When Bi3SbSeTe5 in Cm, #8 is calculated with PBE+D3(BJ), the volume of the conventional unit cell (Z = 2) is 647.0 Å³.

We ran SevenNet-0 (machine-learned potential) on CoAl5 in P-62m, #189 and found that its unit-cell volume (Z = 1) is 87.28 Å³.

When KAu3GeS4 in C2/c, #15 is calculated with DFT (r2SCAN), the unit cell volume (36 atoms) is 959.8 Å³ and the volume per atom is 26.66 Å³.

We ran DFT (r2SCAN) on monoclinic Nb6C5 in C2/m, #12 and found that its unit-cell volume (Z = 2) is 266.4 Å³.

When Mo2N in R-3m, #166 is calculated with DFT-PBEsol, the unit cell volume (hexagonal axes) is 105.9 Å³ and the number of formula units Z is 3.

When WReP2 in Pmm2, #25 is calculated with DFT-PBEsol, the cell volume V is 56.50 Å³ and the number of formula units Z is 1.

When K4ZnPAs in R3m, #160 is calculated with MACE-MPA-0 (machine-learned potential), the volume of the unit cell (hexagonal axes) is 750.3 Å³ and the number of atoms in the cell is 21.

We ran PET-OMat-S (machine-learned potential) on FePtNi6 in P-6m2 and found that its cell volume V is 92.89 Å³ and its number of formula units Z is 1.

When cubic perovskite SrZrO3 is calculated with LAK, the unit cell volume is 72.80 Å³, the number of atoms in the cell is 5 and the volume per atom is 14.56 Å³.

We ran DFT-PBEsol on Fe3Ga in I4/mmm, #139 and found that its volume of the conventional unit cell (Z = 2) is 90.95 Å³.

We ran DFT (LDA) on YAuZnIn in F-43m, #216 and found that its unit cell volume is 306.6 Å³ and its number of atoms in the cell is 16.

When Pt4Si3Ge in Pm, #6 is calculated with MACE-MPA-0 (machine-learned potential), the unit cell volume (8 atoms) is 124.6 Å³ and the volume per atom is 15.57 Å³.

When MgPtTe in F-43m is calculated with DFT (r2SCAN), the unit cell volume is 256.6 Å³ and the number of formula units Z is 4.

When CuAu-ordered InGaP2 in P-4m2, #115 is calculated with AM05, the conventional cell volume is 92.30 Å³ and the number of formula units Z is 1.

When ZnSnN2 in P-6m2, #187 is calculated with PET-OMAD-S (machine-learned potential), the unit cell volume is 51.18 Å³, the number of formula units Z is 1 and the volume per atom is 12.80 Å³.

When V5CAs3 in P63/mcm is calculated with DFT-PBE, the volume of the conventional unit cell is 231.5 Å³ and the number of atoms in the cell is 18.

When Li2NbBiO6 in R3, #146 is calculated with DFT-PBEsol, the unit cell volume (hexagonal axes, Z = 3) is 353.6 Å³ and the volume per atom is 11.79 Å³.

We ran DFT (r2SCAN) on SrRhO3 in Imma, #74 and found that its cell volume is 242.6 Å³, its number of atoms in the cell is 20 and its volume per atom is 12.13 Å³.

We ran optB88-vdW on Sr4PbSeI2 in P2/m, #10 and found that its volume of the unit cell is 307.4 Å³ and its number of formula units Z is 1.

When AgAu3Sc4O8 in P6_3/mmc, #194 is calculated with DFT (r2SCAN), the volume of the conventional unit cell is 441.3 Å³ and the number of atoms in the cell is 32.

When GaAl5P6 in C222, #21 is calculated with PET-OMAD-S (machine-learned potential), the unit cell volume is 489.8 Å³ and the number of atoms in the cell is 24.

We ran MACE-MPA-0 (machine-learned potential) on MgNb2 in P6_3/mmc, #194 and found that its cell volume is 110.1 Å³ and its number of formula units Z is 2.

We ran rSCAN on Al in Fm-3m and found that its unit cell volume is 63.99 Å³ and its number of atoms in the cell is 4.

We ran DFT-PBEsol on MgZrPtAg in F-43m, #216 and found that its unit-cell volume (Z = 4) is 282.0 Å³.

When Zr2GeSi in Amm2 is calculated with DFT (r2SCAN), the volume of the conventional unit cell (8 atoms) is 145.2 Å³.

When Sn2Pb3Se2Te3 in R3m, #160 is calculated with r2SCAN+rVV10, the unit cell volume (hexagonal axes) is 931.5 Å³ and the number of atoms in the cell is 30.

We ran PET-OMat-S (machine-learned potential) on chalcopyrite CdGeAs2 in I-42d and found that its volume of the unit cell is 422.7 Å³, its number of atoms in the cell is 16 and its volume per atom is 26.42 Å³.

We ran DFT (r2SCAN) on Ca3Sc5Al4 in P4/mmm, #123 and found that its unit cell volume (Z = 1) is 296.6 Å³.

We ran DFT (r2SCAN) on CsKReF6 in P-31c, #163 and found that its volume of the unit cell is 405.0 Å³ and its number of atoms in the cell is 18.

When TaV2Ni6Hg3 in Cmmm, #65 is calculated with DFT (r2SCAN), the cell volume V is 336.7 Å³ and the number of formula units Z is 2.

We ran DFT (r2SCAN) on Pd12Cu6Te in R-3 and found that its volume of the conventional unit cell (hexagonal axes, 57 atoms) is 814.0 Å³ and its volume per atom is 14.28 Å³.

When Hg2SO4 in P2/c is calculated with hybrid DFT (HSE06), the volume of the unit cell is 248.2 Å³, the number of formula units Z is 2 and the volume per atom is 17.73 Å³.